First-principles data

We ran r²SCAN on Mn3SeS3 [I-43m] and found that its on-site magnetic moment m_Mn is 4.04 μ_B and its on-site magnetic moment m_Se is -0.14 μ_B.